Calculations on Hf1 Nb1 O6 Pb2 (Fm3̄m, No. 225) with LDA yield a unit cell volume of 532.5 Å³ and a number of formula units Z of 4. Calculations on Ti3C2N (P63/mmc) with r²SCAN yield a unit cell volume (12 atoms) of 119.2 Å³. Calculations on NaKH2 (R3m) with PBEsol yield a unit-cell volume (hexagonal axes, 12 atoms) of 214.5 Å³. Calculations on Ag3 O4 Sb1 (P4̄3n, No. 218) with LDA yield a unit cell volume (16 atoms) of 231.6 Å³. Calculations on NaLiTe2 (P63/mmc) with PBEsol yield a cell volume of 219.3 Å³ and a number of formula units Z of 2. Calculations on LaAlCO (R-3m) with SevenNet-l3i5+D3(BJ) (machine-learned potential) yield a volume of the conventional unit cell (hexagonal axes, 24 atoms) of 358.8 Å³ and a volume per atom of 14.95 Å³. Calculations on B3 Nb5 Si1 (I4/mcm, No. 140) with PBE yield a cell volume (36 atoms) of 487.4 Å³. Calculations on Au2 Ba1 Nb1 S4 (Cm, No. 8) with r²SCAN yield a unit cell volume (128 atoms) of 3258 Å³.